With vdW-DF3-opt1, we obtain for Ta<sub>10</sub>VMo intermetallic (space group C2/m, No. 12) a volume of the conventional unit cell (24 atoms) of 410.3 Å³.

With DFT (r2SCAN), we obtain for Na<sub>2</sub>TeO<sub>4</sub> (space group P2/c, No. 13) a volume of the conventional unit cell of 209.3 Å³ and a number of atoms in the cell of 14.

With hybrid DFT (HSE06), we obtain for CdZn<sub>4</sub>S<sub>4</sub>Se (space group I-4m2, No. 119) a volume of the conventional unit cell of 432.3 Å³ and a number of formula units Z of 2.

Calculations on WTe<sub>3</sub>Se<sub>8</sub> (space group R-3m, No. 166) with r2SCAN+rVV10 yield a volume of the conventional unit cell (hexagonal axes, 36 atoms) of 978.6 Å³.